r2SCAN meta-GGA predicts that HfGe15Te8Se8 (P1) has a bulk modulus B0 of 22 GPa.
r2SCAN meta-GGA gives Au8In3Ga2 (C2/m) a number of 5d electrons per gold atom in filled states of 9.6, a mean energy of the filled gold 5d states measured from the Fermi level of -4.70 eV, a number of 5s electrons per indium atom in filled states of 1.3, a mean energy of the filled indium 5s states measured from the Fermi level of -5.39 eV, a number of 5p electrons per indium atom in filled states of 2.0 and a mean energy of the filled indium 5p states measured from the Fermi level of -3.87 eV.
r2SCAN meta-GGA gives V6AlSb (#200) a number of 3d electrons per vanadium atom in filled states of 4.0, a mean energy of the filled vanadium 3d states measured from the Fermi level of -1.38 eV, a number of 3p electrons per aluminum atom in filled states of 2.6, a mean energy of the filled aluminum 3p states measured from the Fermi level of -2.49 eV, a number of 5s electrons per antimony atom in filled states of 1.4 and a mean energy of the filled antimony 5s states measured from the Fermi level of -10.92 eV.
r2SCAN+rVV10 predicts that ZnInAlTe4 (#82) (absolute temperature 600 K) has a lattice component of thermal conductivity (κl) of 2.2 W/m·K, an isotopically pure κph of 2.2 W/m·K, a κL at 100 nm grain size of 1.5 W/m·K, a phonon thermal diffusivity Dph of 1.7 mm²/s, a ρc_v of 1.28 MJ/(m³ K) and a heat-capacity-weighted phonon–phonon linewidth in per cent of frequency of 2.6.
r2SCAN+D3(BJ)-ATM predicts that Cs2PdS2 (#71) has a lowest zone-centre optic mode frequency (negative when imaginary) of 47.13 1/cm, a ⟨ε∞⟩ of 5.434 and a long-wavelength index of refraction (isotropic average) of 2.331.
r2SCAN with HSE06 band edges gives Co on Ga's site in Ag2GaBO4 (I-4) (remark: further charges may be stable) a N_unpaired (q = +1) of 5 and a N_unpaired (q = 0) of 4.
DFT (PBEsol) predicts that MgLiP (P4/nmm) has a cell volume per atom of 16 A^3/atom.
r2SCAN meta-GGA predicts that Fe0.73Co0.15Ta0.12 metallic glass (remark: a learned potential made the glass; some cells are partly ordered; this method failed its lab check) has a lattice thermal conductivity at 300 K of 0.72 W/m·K.
r2SCAN+rVV10 gives Cd2SnGeP4 (#82) a BTE-calculated LTC along the a axis at 300 K using r2SCAN of 13.70 W/m·K, a component of the lattice thermal conductivity tensor along b at 300 K (DFT-r2SCAN, BTE) of 13.70 W/m·K, a c-axis lattice thermal conductivity at 300 K from the Boltzmann transport equation with r2SCAN of 12.33 W/m·K, a r2SCAN BTE mean free path Λ50 at 50% thermal conductivity accumulation at 300 K of 308.1 nm, an average LTC at 300 K excluding isotope scattering, from r2SCAN Boltzmann transport calculations of 13.83 W/m·K and a Γ_4ph/Γ_total of heat-carrying phonons at 300 K (r2SCAN, BTE) of 16.2 %.
r2SCAN meta-GGA predicts that BN (F-43m) (+0.8% biaxial strain in the (110) plane) has a strain energy per atom of 2.200 meV/atom and a direction-averaged in-plane stress σip (positive for tension) of 8.077 GPa.
r2SCAN meta-GGA gives NbPt9In2 (#123) (remark: metallic, and in good metals electrons carry most of the heat) a K/μ of 2.84, a longitudinal speed of sound of 4.35 km/s, a transverse elastic wave velocity vt of 2.13 km/s, an average sound velocity of 2.39 km/s, a Debye temperature of 282 K and a minimum lattice thermal conductivity κ_min of 0.75 W/m·K.
r2SCAN+rVV10 predicts that Ac2HgO2S2 (#164) has a mean Bader atomic volume of mercury of 34.7 Å3, a mean Bader atomic volume of actinium of 23.2 Å3, a mean Bader atomic volume of oxygen of 16.6 Å3 and a mean Bader atomic volume of sulfur of 32.3 Å3.
r2SCAN with spin–orbit coupling predicts that electrons in Ba3Bi2TeO9 (P-3c1) has a maximum S²σ/τ at 300 K of 2.9 ×10¹⁰ W/(m K² s), a maximum S²σ/τ at 600 K of 7.2 ×10¹⁰ W/(m K² s) and a maximum S²σ/τ at 900 K of 12 ×10¹⁰ W/(m K² s).
r2SCAN meta-GGA predicts that the (100) calcium tetraborate surface (#31) (half a layer of CaO termination above B, from the bulk band edges) has a VBM depth below vacuum of 5.6 eV.
r2SCAN+rVV10 predicts that LiInS2 (R-3m) has an enthalpy of formation of -1.1 eV per atom.
r2SCAN+U gives the (11-22) ferric selenite surface (#176) (O (out of SeO) termination above 2 O (out of 3 O), SeO, 2 Fe (out of Fe2SeO), SeO (out of Fe2SeO), O (out of 3 O), Se (out of SeO) and O) an ESS − EV (filled surface states) of 0.27 eV, an onset of empty surface states below the bulk CB edge of 0.32 eV and a mean of the two principal surface stresses (tension positive) of 0.4 N/m.
HSE06 hybrid DFT predicts that GaAlSi2As2 (#31) has an n-type Fermi surface complexity factor Nv*K* from HSE06 of 4, a me* (HSE06, lightest direction) of 0.12 m0, a me* (HSE06, heaviest direction) of 12.93 m0, a minimum vertical separation between the two lowest conduction bands near the CBM (HSE06) of 0.10 eV, an assured HSE06 conduction-band complexity factor of 4 and an assured m*_DOS,e (HSE06) of 0.85 m0.
r2SCAN+rVV10 shifted to the HSE06 gap predicts that In2Te3 (I41md) has a calculated E_onset − Eg of 0.18 eV, a photon energy hν at the 10 per micron onset of direct absorption of 2.79 eV, a direct optical absorption coefficient α at λ = 589 nm of 1.1 per μm and an ideal PCE at 0.5 μm absorber thickness (direct transitions only) of 18.5 %.
PET-OMat-S (machine-learned potential) gives the (100) surface of Nb2IrSi2 (P4/mbm) (6.1 Å film) a surface energy of 2.2 J/m².
PBE0 gives Nb_Zr–Sr_Zr in m-zirconia (remark: the host may rearrange around Nb_Zr–Sr_Zr(+1); the host may rearrange around Sr_Zr(0)) an E_bind (Nb_Zr (q = +1) + Sr_Zr (q = 0) → (Nb_Zr–Sr_Zr) (q = +1), energy released on pairing) of 0.16 eV.
r2SCAN meta-GGA gives Hf2ZrTiC2Si2 (#6) (1/1 superlattice) an enthalpy of formation of -0.9 eV per atom.
MACE-MPA-0 (machine-learned potential) predicts that ordered Ta0.5Nb0.5W (#44) (remark: without LO-TO splitting) has a top zone-centre optical mode of 230 1/cm.
r2SCAN meta-GGA predicts that the 119Sn Mössbauer spectrum of Y6RhSn2 (P-62m) has a Sn isomer shift δ (vs. CaSnO3 or SnO2) of 1.79 mm/s, a Mössbauer quadrupole splitting of tin of -0.58 mm/s, a Sn-site Vzz of 6.98 ×10²¹ V/m² and an asymmetry parameter of the electric field gradient at Sn of 0.00.
r2SCAN with HSE06 band edges gives Sm on Mg's site in olivine-type Mg2SiS4 (Pnma) (site 4c at 0.23 0.25 0.49) a ZPL for capture of a valence-band hole (initial charge state 0) of 3.11 eV, a Franck-Condon shift dFC for capture of a hole by a center of charge 0 of 0.23 eV, a PL peak position for radiative hole capture by the 0 charge state of 2.87 eV and a luminescence band width at 300 K for capture of a hole by the defect with charge 0 of 0.26 eV.